[r²SCAN] Sc3Ir3Ge2B in P-62m: distance to the convex hull = 34 meV atom⁻¹, cohesive energy (E_coh) = 6.24 eV/atom, N(EF) = 0.30 per eV per atom, unenhanced Sommerfeld coefficient γ = 6.48 mJ/(mol K²), D_calc = 10.59 g/cm³, formation enthalpy with spin-orbit coupling = -0.966 eV/atom
[PBEsol+DMFT] PtCoGeSi in Pmn21: Sommerfeld coefficient γ = 2.240 mJ/(mol K²)